Computed values

1. InAlAs2 [R3m], at 600 K: r²SCAN+rVV10 median free path (heat carriers) 65 nm, median speed (heat carriers) 2.3 km/s, median lifetime (heat carriers) 29 ps
2. rhombohedral Ag₃Sc₃SnSe₈ [R3̄m]: r²SCAN states at Fermi level with spin-orbit coupling 0.03 per eV per atom
3. Y3Mg3Au2Zn [P-62m]: r²SCAN interband ε2 (0.5 eV) 68, interband ε2 (0.75 eV) 44, interband ε2 (1 eV) 29, interband ε2 (1.25 eV) 29, interband ε2 (1.5 eV) 25, interband ε2 (2 eV) 18
4. monoclinic C₇H₁₇Br₂MnNO₄ [P2₁]: r²SCAN+rVV10 Neel temperature 0.79 K, mean field temperature 4.3 K, Curie Weiss temperature -4.9 K, magnon bandwidth 0.42 meV, fastest magnon speed 0.26 km/s
5. orthorhombic SrBr₂·H₂O [Pnma]: r²SCAN electronic permittivity 3.10, ionic permittivity 6.37, refractive index 1.76, birefringence 0.018, reflectance below the gap 0.076, electronic polarisability 11.2 Å³ per formula unit
6. triclinic C₁₉H₁₄N₄OS [P1̄]: r²SCAN+rVV10 energy above hull 245 meV/atom, cohesive energy 5.24 eV/atom, density 1.50 g/cm³
7. hexagonal CaPd₂Cu₃ [P6/mmm]: r²SCAN reflectance (450 nm) 47 %, reflectance (550 nm) 53 %, reflectance (633 nm) 59 %, reflectance (650 nm) 59 %
8. tetragonal Hf₃ZrO₈ [I4̄2m], Ho incorporated on the Zr sublattice (Ho_Zr), at the chemical potential limit most favorable to the defect: r²SCAN with HSE06 band edges formation energy with Fermi level at valence band top (charge -1) 2.54 eV
9. cubic TaNiRhZn [F4̄3m]: r²SCAN electrons per atom (filled shells, Zn 3d) 9.9, band centre from the Fermi level (filled shells, Zn 3d) -7.46 eV
10. tetragonal Sc₅ZrZn₄ [P4/mmm]: r²SCAN bulk modulus 80 GPa
11. Au₂S bilayer: r²SCAN+rVV10 (remark: this method failed a lab check: work of separation) work of separation 0.36 J/m²
12. rhombohedral CsGa₇ [R3̄m]: r²SCAN electron phonon coupling lambda 0.59, three lowest branches share of lambda 26 %, superconducting temperature 1.5 K, superconducting temperature anisotropic 1.7 K, superconducting temperature by McMillan's formula 1.7 K, superconducting temperature by Allen and Dynes formula 1.8 K
13. orthorhombic iron distannide (FeSn₂) [Fddd]: optB88-vdW (remark: doubtful: the average over energy may be far from the value at the Fermi level itself, and can even change the other way) density of states within about 0.4 eV of the Fermi level 0.710 states/eV per atom
14. monoclinic Cu₂AgSnP₇ [P2₁/m]: r²SCAN formation energy -0.1 eV per atom
15. Fm-3m Pd(100) on Cmcm InVO4(010), fit 2: r²SCAN+rVV10 shortest distance across 2.06 Å, interface dipole -1.74 eV
16. monoclinic Zr₅Te₈ [C2/m]: r²SCAN+rVV10 (remark: metallic, and in good metals electrons carry most of the heat) bulk over shear modulus 1.60, longitudinal sound speed 3.82 km/s, transverse sound speed 2.23 km/s, mean sound speed 2.47 km/s, Debye temperature 239 K, minimum lattice thermal conductivity 0.49 W/(m K)